With r²SCAN+rVV10, we obtain for orthorhombic Sb2Se3(100) with a cubic GaP(100) overlayer a work of separation W_sep of 0.89 J m-2, a minimum atom–atom distance between film and substrate of 2.39 Å and an interfacial dipole of 0.81 eV.

Calculations on VFeCoIr (Pmmm) with r²SCAN yield an elastic constant C44 of 162 GPa, an elastic constant C55 of 164 GPa and an elastic constant C66 of 152 GPa.

With mBJ, we obtain for Cd3HgTe4 (Pmm2) a hole effective mass m_h* harmonically averaged over directions of 0.246 m₀.

With GGA-PBEsol, we obtain for Nb4Cu (Fmmm) a Debye temperature from elastic constants of 330.6 K.

Calculations on F as an interstitial at the interface of PtSi(001) on Si(001) (0.84×10¹⁴ per cm²) with HSE (remark: another sort of site lies lower; an idealized interface; the same calculation in r2SCAN failed its lab check) yield a relative energy of an interstitial in bulk silicon (main interface site as zero) of 1.88 eV, an energy change on moving from the main interface site to an interstitial site in the interface of 0.00 eV and an E(interstitial in PtSi bulk) − E(main interface site) of 2.80 eV.

Calculations on TiNbC2 (P4/mmm) with r²SCAN yield an absorptive part of the interband relative permittivity at 3 eV of 17 and an absorptive part of the interband relative permittivity at 5 eV of 11.

With r²SCAN, we obtain for Ta2NbAu (Cmmm) a zz component of the Ta electric-field-gradient tensor in its principal axis system of -9.22 ×10²¹ V/m², a Ta quadrupolar coupling magnitude of 707 MHz, a position of the highest-frequency peak in the tantalum NQR spectrum of 151 MHz, a zz component of the Nb electric-field-gradient tensor in its principal axis system of -3.34 ×10²¹ V/m² and a quadrupole asymmetry parameter for niobium of 0.18.

Calculations on hexagonal antiperovskite Ba3SbN (P63/mmc) with r²SCAN+rVV10 yield a calculated E_g of 1.05 eV.

Calculations on Sc2Te3 (P21/m) (T = 600 K) with r²SCAN+rVV10 yield a lattice thermal conductivity of 1.7 W/(m·K), a lattice contribution to thermal conductivity in the isotopically pure limit of 1.7 W/(m·K), a lattice thermal conductivity at a crystallite size of 100 nm of 1.3 W/(m·K), a phononic thermal diffusivity of 1.2 mm²/s, an isochoric volumetric heat capacity of 1.37 MJ/(m³ K) and a heat-capacity-weighted anharmonic phonon linewidth as a percentage of frequency of 3.6.

With r²SCAN, we obtain for Cu as a dilute alloying solute in α-Ta2C (remark: it replaces Ta) a solution enthalpy at the solid solubility limit of 2.76 eV and a volume change of -2.5 Å³ per solute atom.

Calculations on LaFeAsO (P4/nmm) with r²SCAN yield a heat of formation of -2.01 eV/atom.

Calculations on K2Fe(HPO4)(H2PO4)F2 (P21) with r²SCAN+U shifted to the HSE06 gap yield a refractive index at 14° from [001] at a wavelength of 589 nm of 1.56, an index of refraction along b at a wavelength of 589 nm of 1.60 and a n(589 nm) at 17° from the a axis of 1.62.

Calculations on C9H10N4O (P-1) with HSE yield a calculated smallest valence-to-conduction band separation at the same k-point of 4.56 eV and a bandgap calculated with spin–orbit coupling (SOC) of 4.48 eV.

Calculations on Li on Mg's site in Na6MgS4 (P63mc) with r²SCAN with HSE06 band edges yield an unpaired-spin count for q = +1 of 0.00, an unpaired-spin count for q = 0 of 1 and an unpaired-spin count for q = -1 of 0.00.

Calculations on Ti6Nb5Pd (Immm) with r²SCAN yield a largest on-site spin moment (sphere-integrated) of 0.40 μB.

Calculations on TlSe-type TlS with r²SCAN+rVV10 and r²SCAN yield a frequency of the strongest IR mode of 197 cm^-1, an integrated molar absorption coefficient of the strongest IR band of 353 km/mol, a total IR intensity of 792 km/mol and a maximum polar LO phonon wavenumber of 274 cm^-1.